DFT results

According to DFT-r2SCAN, ZrOF2 in Pnna, #52 has a unit-cell volume (Z = 4) of 286.9 Å³.
At the r2SCAN+rVV10 level, Cs3TlCe2Se6 in C2/m, #12 shows a unit-cell volume of 830.2 Å³, a number of formula units Z of 2 and a volume per atom of 34.59 Å³.